compound	symmetry	method	vibrational entropy S_vib at T = 50 K [J/(mol K)]	vibrational entropy S_vib at T = 100 K [J/(mol K)]	vibrational entropy S_vib at T = 200 K [J/(mol K)]	vibrational entropy S_vib at T = 298 K [J/(mol K)]	vibrational entropy S_vib at T = 600 K [J/(mol K)]	vibrational entropy S_vib at T = 1000 K [J/(mol K)]
GeO6Se2	Pa-3, No. 205	r²SCAN	12.6	44.1	110.7	168.3	297.9	405.0